Computed values

BeAu2SnS4 (space group I-4)
functional: PET-OMat-S (machine-learned potential)
volume of the unit cell: 340.4 Å³
number of atoms in the cell: 16

KCr2O4 (space group P2/m)
functional: r2SCAN+U
volume of the unit cell: 92.33 Å³
number of formula units Z: 1

zinc-blende cadmium telluride
functional: PBE+D3
volume of the unit cell (Z = 4): 282.4 Å³
volume per atom: 35.30 Å³

ordered Ge0.25Si0.75 (space group Fmm2)
functional: SevenNet-l3i5 (machine-learned potential)
volume of the unit cell (16 atoms): 356.8 Å³

Cd2HgS3 (space group Cmc2_1)
functional: PET-OMat-S+D3(BJ) (machine-learned potential)
volume of the unit cell: 611.2 Å³
number of formula units Z: 4
volume per atom: 25.47 Å³

Ti8Rh (space group I4/mmm)
functional: PBEsol
volume of the unit cell: 285.1 Å³
number of atoms in the cell: 18

alunite (KAl3(SO4)2(OH)6)
functional: RPBE
volume of the unit cell (hexagonal axes, Z = 3): 830.7 Å³

WRuN (space group C2/m)
functional: r2SCAN
volume of the unit cell (Z = 4): 137.9 Å³

C3H3N7O3 (space group P-1)
functional: r2SCAN+D3(BJ)
volume of the unit cell (32 atoms): 341.1 Å³

Cu2WMoO8 (space group P-1)
functional: r2SCAN
volume of the unit cell: 267.1 Å³
number of formula units Z: 2
volume per atom: 11.13 Å³

4H-silicon carbide
functional: PBEsol
volume of the unit cell (8 atoms): 83.24 Å³

Sb3Ga3N5As (space group P3m1)
functional: SevenNet-0 (machine-learned potential)
volume of the unit cell: 220.1 Å³
number of atoms in the cell: 12

ScAlN2 (space group R-3m)
functional: PBEsol
volume of the unit cell (hexagonal axes): 117.1 Å³
number of formula units Z: 3
volume per atom: 9.758 Å³

Cu2HfGa (space group Fm-3m)
functional: r2SCAN
volume of the unit cell: 231.5 Å³
number of atoms in the cell: 16

Ge2Te3 (space group R-3m)
functional: r2SCAN
volume of the unit cell (hexagonal axes): 423.9 Å³
number of atoms in the cell: 15

Hg3Zn2SeTe4 (space group Cm)
functional: Stillinger-Weber (force field)
volume of the unit cell: 604.5 Å³
number of formula units Z: 2
volume per atom: 30.22 Å³

Mg2Ir2Ga (space group P4/mbm)
functional: r2SCAN
volume of the unit cell: 167.5 Å³
number of formula units Z: 2

KY2PS2 (space group P-3m1)
functional: r2SCAN
volume of the unit cell (6 atoms): 149.5 Å³

Li2Zn2Mo2O9 (space group P-3c1)
functional: HSE06
volume of the unit cell: 324.0 Å³
number of formula units Z: 2
volume per atom: 10.80 Å³

Ni5Cu5Zn2 (space group C2/m)
functional: r2SCAN
volume of the unit cell (24 atoms): 268.8 Å³

SrHgO2 (space group R-3m)
functional: PET-OMAD-S (machine-learned potential)
volume of the unit cell (hexagonal axes, Z = 3): 238.0 Å³

PtTiSi (space group F-43m)
functional: r2SCAN
volume of the unit cell (Z = 4): 196.0 Å³
volume per atom: 16.33 Å³

BaBe2P2 (space group I4/mmm)
functional: MACE-MPA-0 (machine-learned potential)
volume of the unit cell (Z = 2): 185.4 Å³

Sc4BBrCl4 (space group C2/m)
functional: r2SCAN
volume of the unit cell: 429.6 Å³
number of atoms in the cell: 20

chalcopyrite ZnSiAs2 (space group I-42d)
functional: PBEsol
volume of the unit cell (Z = 4): 342.3 Å³

CrTa2O6 (space group P-1)
functional: r2SCAN+U
volume of the unit cell: 417.2 Å³
number of atoms in the cell: 36

Sc3Zn2Ga (space group P-3m1)
functional: HSE06
volume of the unit cell (6 atoms): 112.7 Å³

cubic PTO
functional: SCAN
volume of the unit cell (Z = 1): 60.28 Å³

TlNbOF4 (space group Pbcm)
functional: r2SCAN+rVV10
volume of the unit cell (28 atoms): 438.8 Å³

MgTi6Al (space group P-6m2)
functional: PBE
volume of the unit cell (Z = 1): 138.6 Å³

LiVTe2 (space group P6_3/mmc)
functional: HSE06
volume of the unit cell (8 atoms): 168.5 Å³
volume per atom: 21.06 Å³

Co2Mn (space group I4/mcm)
functional: PET-OMat-S (machine-learned potential)
volume of the unit cell: 133.7 Å³
number of formula units Z: 4